First-principles data

Compound  Symmetry  Functional  Result
BeSnAs₂  No. 160  LDA  volume of the conventional unit cell (hexagonal axes) 260.7 Å³; number of atoms in the cell 12
HfTaGe  No. 62  GGA-PBEsol  volume of the conventional unit cell (Z = 4) 213.8 Å³; volume per atom 17.82 Å³
gamma-Ge₃N₄  No. 227  r²SCAN  volume of the conventional unit cell 557.8 Å³; number of formula units Z 8
InGaP2  P4/mmm  HSE  volume of the conventional unit cell 75.29 Å³; number of formula units Z 1